Calculated properties

With DFT-r2SCAN, we obtain for chalcopyrite CuBSe2 [I-42d] (+1% biaxial strain in the (001) plane) a lattice constant a of 5.339 Å, a c-axis lattice parameter of 9.569 Å, a calculated density of 5.656 g/cm3, a mean nearest-neighbour distance of 2.169 Å, a minimum first-shell coordination distance d_min of B of 2.094 Å and a largest B–ligand distance in the first coordination shell of 2.094 Å.

With r2SCAN+rVV10, we obtain for Cs3LiHg2Cl9 [P-3m1] a formation energy of -1.60 eV atom⁻¹.